Calculated properties

- Hf2As (Pnma): r2SCAN meta-GGA unit cell volume (12 atoms) 231.2 Å³
- WRh3 (P63/mmc, #194): mBEEF volume of the unit cell 110.0 Å³, number of atoms in the cell 8
- NbWRhAl (P4mm, #99): GGA-PBEsol conventional cell volume (4 atoms) 61.14 Å³, volume per atom 15.29 Å³
- CdSnAs2 (Pbam, #55): GGA-PBEsol unit-cell volume (32 atoms) 916.2 Å³
- Eu2SnTiO6 (P4/mmm, #123): GGA-PBEsol cell volume V (Z = 1) 125.4 Å³
- SrInN (P4/nmm): r²SCAN+rVV10 volume of the unit cell 123.8 Å³, number of atoms in the cell 6, volume per atom 20.63 Å³
- RbPtO6I (P-31m, #162): GGA-PBEsol cell volume V (Z = 2) 312.9 Å³
- TiV2Ta3Ge3 (Amm2, #38): PET-OMat-S (machine-learned potential) cell volume 284.1 Å³, number of atoms in the cell 18
- RbBrF2 (P63/mmc, #194): r2SCAN meta-GGA volume of the conventional unit cell (Z = 2) 216.1 Å³
- Ba2Au (Fm-3m, #225): SevenNet-0 (machine-learned potential) unit cell volume 531.6 Å³, number of atoms in the cell 12
- CrB-type ScGa: r2SCAN meta-GGA unit-cell volume (Z = 4) 159.3 Å³
- RbGd3O4F2 (P21/m, #11): r²SCAN+rVV10 volume of the unit cell (20 atoms) 317.8 Å³
- zinc-blende SiGe (F-43m, #216): GGA-PBEsol cell volume V (8 atoms) 169.9 Å³, volume per atom 21.23 Å³
- beta-WP2: GGA-PBEsol conventional cell volume 173.7 Å³, number of atoms in the cell 12
- Ti2GeN (P63/mmc, #194): r2SCAN meta-GGA conventional cell volume 102.6 Å³, number of formula units Z 2
- La4RhAg3 (Pmm2, #25): PET-OMat-S (machine-learned potential) unit cell volume (Z = 1) 222.4 Å³
- SrSc2NbO6 (R32, #155): GGA-PBE unit cell volume (hexagonal axes, 30 atoms) 394.8 Å³
- Pb2HgSe3 (P-3m1, #164): MACE-MPA-0 (machine-learned potential) unit-cell volume 168.0 Å³, number of atoms in the cell 6, volume per atom 27.99 Å³
- MgCdSn2As4 (I-4, #82): r2SCAN meta-GGA volume of the conventional unit cell 447.8 Å³, number of atoms in the cell 16, volume per atom 27.99 Å³
- Mg2SnSe4 (Pnma): r²SCAN+rVV10 unit cell volume 698.9 Å³, number of formula units Z 4
- TiW (P21/m, #11): r2SCAN meta-GGA conventional cell volume 64.43 Å³, number of formula units Z 2
- Ba2ZrMnO6 (P4/mmm, #123): PET-OMat-S (machine-learned potential) unit cell volume 141.1 Å³, number of atoms in the cell 10
- β-SbO2: SevenNet-0 (machine-learned potential) volume of the conventional unit cell 327.6 Å³, number of atoms in the cell 24
- Rb3La3UTe8 (R-3m, #166): r²SCAN+rVV10 volume of the unit cell (hexagonal axes, Z = 3) 1908 Å³